Simulation summary

* LiTlTe2 in I-42d: r2SCAN+rVV10 shifted to the HSE06 gap real part of the refractive index at 589 nm with the electric field perpendicular to c 4.27, refractive index along the c axis at 589 nm 4.02